DFT results

GaRh3 [P63/mmc] was studied in PBEsol, where its elastic constant C33 equals 436.3 GPa, its elastic constant C44 equals 33.67 GPa, its Poisson's ratio (Hill average) equals 0.380, its longitudinal speed of sound in a polycrystal equals 5.359 km/s, its transverse speed of sound in a polycrystal equals 2.355 km/s and its elastic Debye temperature equals 331.7 K.
CaGeN2 [Pca21] was studied in r2SCAN, where its volume equals 13.5 Å³/atom.
Within r2SCAN+rVV10, TaNi3 (001) on a ZnPtF6 (01-12) substrate is found to have a shortest distance across of 1.95 Å and an interface dipole of -2.74 eV.
Within AK13, Ag3TeF [R3] is found to have a hole mass (harmonic mean over directions) of 0.642 m_e.
In2CoSc3 [P4/mmm] was studied in r2SCAN, where its elastic constant (C11) equals 124 GPa, its elastic constant (C12) equals 52.8 GPa, its elastic constant (C13) equals 66.7 GPa, its elastic constant (C33) equals 104 GPa, its elastic constant (C44) equals 68.8 GPa and its elastic constant (C66) equals 59.9 GPa.
Sr_Ag in Ga2Zn3CdAg2S8 [P1] (site 1a: 0.49 0.32 0.52) was studied in HSE06, where its transition level above valence band (+1/0) equals 2.63 eV and its transition level below conduction band (+1/0) equals 0.04 eV.
Al2CuRuMn [I4mm] (double counting: fixed, kelvin: 600) was studied in r2SCAN+DMFT at 600 K with a fixed double counting, where its magnetic ions' share of the states at the poorer edge of the gap by DMFT, taken as 0 if there is no gap or a wide band sets it equals 0.00 %.
VPO4·H2O [C2/c] was studied in HSE06, where its calculated least direct gap equals 3.38 eV.
Within r2SCAN, the (103) ZnMgSrGe2 surface [I-4m2] (Mg-terminated, with Ge beneath) is found to have a work function of 3.53 eV.
Within r2SCAN+rVV10, Pt (111) on a Sb2Te3 (0001) substrate is found to have a shortest distance across of 2.53 Å and an interface dipole of 1.22 eV.
Within r2SCAN, TiSiO4 [I41/a] is found to have a lowest optical phonon at the zone centre (negative if imaginary) of 223.3 cm⁻¹, a mean electronic relative permittivity of 5.606, a long-wavelength refractive index (mean over directions) of 2.368 and a birefringence (extraordinary less ordinary index) of -0.040.
ZnHgSTe [I212121] ([001] axis strained uniaxially by -0.75%) was studied in r2SCAN, where its lowest optical phonon at the zone centre (negative if imaginary) equals 32.07 cm⁻¹, its mean lattice thermal conductivity at 300 K equals 1.389 W/(m K) and its mean lattice thermal conductivity at 300 K with a single isotope of each element equals 1.400 W/(m K).
A 2D sheet of BiCaBS4 [C2/m] (1-layer-thick film) was studied in HSE06+D3, where its surface ionization energy equals 6.68 eV.
Within r2SCAN+U, Pu3CeK4O12 [C2/m] is found to have a mean Bader basin volume (K) of 18.3 Å³, a mean Bader basin volume (Ce) of 15.6 Å³, a mean Bader basin volume (Pu) of 14.3 Å³ and a mean Bader basin volume (O) of 15.2 Å³.
Rb2SeI4 [I4/mmm] was studied in AK13, where its mean electronic relative permittivity equals 3.392 and its long-wavelength refractive index (mean over directions) equals 1.842.
Within r2SCAN, PdNiCa3 [P21/m] is found to have a field gradient Vzz (Ni) of -2.54 ×10²¹ V/m², a field gradient's asymmetry (Ni) of 1, a quadrupole coupling size (Ni) of 9.95 MHz, a highest NQR line (Ni) of 5.74 MHz, a field gradient Vzz (Pd) of -2.56 ×10²¹ V/m² and a field gradient's asymmetry (Pd) of 0.39.
RuAsTe [P21/c] was studied in HSE06, where its calculated smallest direct gap equals 1.850 eV.
Within HSE06, InAs on (001) GaSb with C substitution for Sb at the interface (impurity sheet density 1.33×10¹⁴ cm⁻²) is found to have a segregation energy (from the interior of GaSb) of -0.08 eV.
Within SevenNet-0 (machine-learned potential), In2V3TiHf2C2 [Fmmm] is found to have a volume of 15.3 Å³/atom.
Sn4ZnBa [Cmcm] was studied in r2SCAN, where its states at Fermi level with spin-orbit coupling equals 0.39 per eV per atom.
Li6VCl8 [Fm-3m] was studied in HSE06, where its calculated least direct gap equals 4.53 eV.
non-crystalline lanthanum aluminum zirconium scandium oxide (Al/(La+Al+Zr+Sc) = 0.23, Zr/(La+Al+Zr+Sc) = 0.16, Sc/(La+Al+Zr+Sc) = 0.12) was studied in r2SCAN+rVV10 (remark: a learned potential made the glass), where its electronic dielectric constant equals 4.08 and its static dielectric constant equals 22.5.
Within r2SCAN, the (001) AgMg3Sr4 surface [P4/mmm] (Mg-terminated, with Sr, Mg, Sr and Ag beneath and, on the other side, Sr-terminated, with Mg, Sr and Ag beneath) is found to have a mean surface energy of 0.63 J/m² and a mean tensile surface stress averaged over directions of 0.6 N/m.
MnP2O7 [P21/c] was studied in r2SCAN+U, where its energy above hull equals 0.0 meV/atom and its density equals 3.29 g/cm³.